LaCsTeS in R3m was studied in r2SCAN+rVV10 shifted to the HSE06 gap, where its calculated excess of the optical onset over the energy gap equals 0.51 eV, its photon energy hν at the 10 per micron onset of direct absorption equals 3.01 eV, its α_dir(589 nm) equals 0.00 per μm and its η_max of an ideal 0.5 μm thick solar cell (direct transitions only) equals 5.8 %.

F on the O site in CuSrSbOSe₂ in P2₁/m was studied in r2SCAN with HSE06 band edges, where its zero-phonon transition energy for hole capture by the q = 0 defect equals 1.16 eV, its relaxation energy for hole capture in charge state 0 equals 0.39 eV, its mean phonon energy ħω for hole capture at q = 0 equals 16 meV, its lower bound on the Huang–Rhys factor S for hole capture in charge state 0 equals 24.0, its classical hole capture barrier from the configuration coordinate diagram (initial charge 0) equals 0.38 eV and its photoluminescence peak energy for radiative recombination of a valence-band hole with the defect in charge state 0 equals 0.77 eV.

Within HSE06, Rb3NiO2 in P42/mnm is found to have a calculated direct gap E_g^dir of 2.80 eV.

Within r2SCAN's bands fitted to HSE06's (with spin-orbit coupling), Na₃P in Pmmn (temperature: 600, bands: hse06, doping: 21) is found to have an E_g used (HSE06+SOC, < 0 for band overlap) of 1.19 eV.

Within r2SCAN+U, MnMgBi₂O₆ in R3 is found to have an electron DOS mass m_de of 0.95 mₑ, an electron effective density of states (Nc) at 300 K of 2.3e+19 cm^-3, an energy distance to the next-lowest conduction band with the same spin orientation of 0.35 eV, a m_h* of 4.1 mₑ, a density of states effective mass of holes of 6.6 mₑ and a valence-band effective DOS at 300 K of 4.2e+20 cm^-3.

NbInSr₂O₆ in Fm-3m was studied in r2SCAN, where its In 5s PDOS per atom integrated over occupied states equals 0.5, its VBM-referenced center of mass of the occupied In 5s partial DOS equals -5.39 eV, its In 5p PDOS per atom integrated over occupied states equals 0.7, its VBM-referenced center of mass of the occupied In 5p partial DOS equals -3.39 eV, its Nb 4d PDOS per atom integrated over occupied states equals 2.6 and its VBM-referenced center of mass of the occupied Nb 4d partial DOS equals -3.54 eV.

Li₂WO₆Te in P2₁/c was studied in r2SCAN, where its formation enthalpy equals -2.01 eV atom⁻¹.

YHS in P-6m2 was studied in r2SCAN shifted to the HSE06 gap, where its n_o(589 nm) equals 2.75 and its RI at 589 nm (along c) equals 2.70.

Within r2SCAN+U, MnCa₄O₅ in I4/m is found to have a hole eff. mass (ab plane) of 35 mₑ.

Al₄Sr₇Si₉ in Fmm2 was studied in r2SCAN, where its 4d-projected local density of states at the Fermi level per eV per strontium atom equals 0.44, its 3p-projected local density of states at the Fermi level per eV per aluminum atom equals 0.18 and its 3p-projected local density of states at the Fermi level per eV per silicon atom equals 0.20.

Within PBEsol, TaNb2V2 in Cmcm is found to have a mean bond length at the Nb site for 8-fold coordination of 2.746 Å.

Sn₂Si₃Ge₅ in R3m was studied in PBEsol, where its lowest Γ-point phonon frequency excluding acoustic modes (imaginary reported as negative) equals 36.28 cm^-1.

Within r2SCAN, primitive tetragonal Rh₄DyB₄ is found to have a lightness in the CIE L*a*b* color space of 77, a CIE a* of 3, a CIE 1976 b* coordinate of -2 and a colour coordinate C* (CIELAB) of 3.

U₃PtTl₂O₁₂ in R-3m was studied in r2SCAN, where its effective mass of electrons in the (001) plane equals 15 mₑ and its electron effective mass along [001] equals 37 mₑ.

Tl₅IBr₈ in I-4 was studied in r2SCAN+rVV10, where its magnetic moment per atom equals 0.00 Bohr magnetons per atom.

Within r2SCAN, PdMnGe in P-62m is found to have an average energy of a set of vacancies of 0.63 eV.

GaV₇ in I4/mmm was studied in r2SCAN, where its V 3d PDOS per atom integrated over occupied states equals 3.9, its occupied V 3d band center relative to the Fermi level equals -1.56 eV, its Ga 4s PDOS per atom integrated over occupied states equals 1.2, its occupied Ga 4s band center relative to the Fermi level equals -7.18 eV, its Ga 4p PDOS per atom integrated over occupied states equals 2.8 and its occupied Ga 4p band center relative to the Fermi level equals -2.84 eV.

SnSc₈S₄ in I4/m was studied in r2SCAN (remark: metallic, and in good metals electrons carry most of the heat), where its B/G ratio equals 2.20, its speed of sound (longitudinal) equals 5.96 km s⁻¹, its shear-wave speed c_s equals 3.17 km s⁻¹, its average sound speed v_avg equals 3.54 km s⁻¹, its Debye temperature θ_D equals 385 K and its κ_L,min equals 0.91 W/(m·K).

Within r2SCAN, ZrHf₂N in Cmmm is found to have a mean Bader basin volume V_Bader of Hf of 20.4 Å³, a mean Bader basin volume V_Bader of Zr of 17.8 Å³ and a mean Bader basin volume V_Bader of N of 12.1 Å³.

Within r2SCAN+U shifted to the HSE06 gap, FeLaGe₂O₇ in P2₁/c is found to have a n (λ = 589 nm, E at 56° to a) of 1.90, an index of refraction at 589 nm for light polarized 28° from the c-axis of 1.93 and a n_b(589 nm) of 2.00.

LiHCl₂ in Cm was studied in r2SCAN+rVV10, where its lithium electric field gradient (V_zz) equals 0.077 ×10²¹ V/m², its asymmetry parameter of the electric field gradient at Li equals 0.60, its magnitude of C_Q(Li) equals 0.074 MHz, its highest Li NQR frequency equals 0.039 MHz, its hydrogen electric field gradient (V_zz) equals 1.90 ×10²¹ V/m² and its asymmetry parameter of the electric field gradient at H equals 0.01.

VH₂(111)/Zn₂V₂O₇(021) was studied in r2SCAN+rVV10, where its shortest nearest-neighbour distance across the interface equals 1.86 Å and its interfacial dipole shift equals -1.11 eV.

Within r2SCAN, HoAsO₄ in I4₁/amd (at 600 K) is found to have a median mean free path of heat carriers of 24 nm, a median group velocity v_g of the heat carriers of 3.1 km s⁻¹ and a median τ_ph (heat carriers) of 7.2 ps.

LaPdBi in F-43m was studied in r2SCAN, where its mean atomic volume equals 27.7 Å^3/atom.

The (0001) surface plane of SnZnLa₂O₆ in R-3 (terminated by a half-occupied layer of Zn over LaO₃, from the bulk band edges) was studied in HSE06, where its surface ionization energy equals 5.82 eV.

Ca₂SrSbN in P4/mmm was studied in r2SCAN, where its electron Fröhlich parameter α_e equals 0.826, its e⁻ polaron binding energy equals 29 meV, its electron-polaron mass m_pol equals 0.27 mₑ, its α_h equals 0.836, its binding energy E_pol of a hole polaron equals 30 meV and its polaron effective mass m_p* (holes) equals 0.29 mₑ.

Within r2SCAN with spin–orbit coupling, Ir₃RuFe₄ in I4/mmm is found to have an orbital magnetic moment of iron with spins along c of 0.069 Bohr magnetons and an orbital contribution to the Fe magnetic moment with spins oriented along the a axis of 0.070 Bohr magnetons.

CuLuO₂ in R-3m was studied in Boltzmann equation in the hybrid HSE06, where its κ_C/(κ_P + κ_C) at 300 K (phonon BTE, HSE06) equals 0.38 %, its max/min LTC anisotropy at 300 K (DFT-HSE06 + BTE) equals 1.48, its κ_L along the lowest-κ direction at 300 K (HSE06, BTE) equals 22.40 W/(m·K), its avg. phonon linewidth/frequency (300 K, BTE, HSE06) equals 1.34 % and its HSE06 lattice thermal conductivity κ_lat at 300 K, averaged over x, y and z equals 26.0 W/(m·K).

Within PET-OMat-S (machine-learned potential), Cd₃MgS₂Se₂ in R3m is found to have a mean atomic volume of 27.2 Å^3/atom.

GaZnEu₂ in Fm-3m was studied in r2SCAN, where its plasma frequency ω_p equals 2.87 eV, its v_F,rms equals 3.32 ×10⁵ m/s and its ρ_0λ product equals 23.1 ×10⁻¹⁶ Ω m².

N-phase NbNaO₃ was studied in r2SCAN+rVV10, where its volumetric mass density equals 4.60 g/cc, its E_hull (compound itself excluded from the hull) equals -51 meV per atom and its energy of cohesion equals 6.07 eV atom⁻¹. When NbNaO3 (orthorhombic, Pbcm) is measured, the density is 4.55 g/cm³.

Within HSE06, an Al interstitial in amorphous Hf₀.₁₆₆₇Si₀.₁₆₆₇O₀.₆₆₆₇ (remark: this method failed its lab check; a learned potential made the glass) is found to have a standard deviation of the thermodynamic transition level ε(+3/+2) with respect to the VBM, over sites of 0.40 eV, a standard deviation of the thermodynamic transition level ε(+2/+1) with respect to the VBM, over sites of 0.31 eV and a standard deviation of the thermodynamic transition level ε(+3/+1) with respect to the VBM, over sites of 0.27 eV.